- Si3C (P3m1): Tersoff (force field) conventional cell volume 57.83 Å³, number of atoms in the cell 4, volume per atom 14.46 Å³
- LuPb2AsO6 (P4/mmm): SevenNet-0 (machine-learned potential) conventional cell volume (10 atoms) 137.7 Å³
- In3Ga3P5As (P3m1): PET-OMat-S (machine-learned potential) cell volume V (Z = 1) 289.3 Å³
- Co3LiGa2 (P4/mmm): r²SCAN+rVV10 (remark: doubtful) cell volume (6 atoms) 67.95 Å³
- RuAuZn (P4/nmm): r²SCAN unit-cell volume 89.52 Å³, number of formula units Z 2
- Y₂Br₄ICl (Cm): r²SCAN+D3(BJ) unit cell volume 571.4 Å³, number of formula units Z 2
- delafossite LaCuO2 (R-3m): r²SCAN unit cell volume (hexagonal axes, 12 atoms) 217.0 Å³, volume per atom 18.08 Å³
- Co4Ni3Pt2Cu (Cm): PBEsol unit-cell volume (Z = 2) 232.4 Å³
- Au3Bi2Sb2 (C2/m): r²SCAN+rVV10 unit cell volume (14 atoms) 361.3 Å³
- WAl (P4/mmm): rMS-RPBEl cell volume 30.67 Å³, number of formula units Z 1, volume per atom 15.34 Å³
- Mg₃Hg₃CdPb (R3̄m): PBEsol volume of the unit cell (hexagonal axes) 528.5 Å³, number of formula units Z 3
- PbSb2O6-type CaSb2O6 (P-31m): PBEsol unit cell volume 120.9 Å³, number of atoms in the cell 9